First-principles data

Q: What does PET-OMat-S (machine-learned potential) give for Pb2AlNbO6 (Fm-3m)?
A: The volume of the conventional unit cell is 499.7 Å³ and the number of formula units Z is 4.

Q: What does r²SCAN+D3(BJ)-ATM give for ordered Hf1.5Zr0.5O (Imma)?
A: The unit-cell volume (24 atoms) is 371.1 Å³.